{"formula": "Au4CuNbAs2", "sg": "C2/m, monoclinic", "xc": "the learned potential PET-MAD, at its own relaxed structure and not DFT's", "volume in a learned potential, at its own relaxed structure [Å³ per atom]": 17.72, "formation energy in a learned potential, at its own relaxed structures [eV per atom]": -0.124, "energy above rivals in a learned potential, at its own relaxed structures [meV per atom]": 119}
{"formula": "NiGeAs2", "sg": "P-1", "xc": "the learned potential PET-OMATPES, at its own relaxed structure and not DFT's", "volume in a learned potential, at its own relaxed structure [Å³ per atom]": 19.00, "formation energy in a learned potential, at its own relaxed structures [eV per atom]": -0.061, "energy above rivals in a learned potential, at its own relaxed structures [meV per atom]": 158}